Computed values

Formula  Theory  Volume of the unit cell (Z = 4) [Å³]
zincblende gallium antimonide  PBEsol  228.6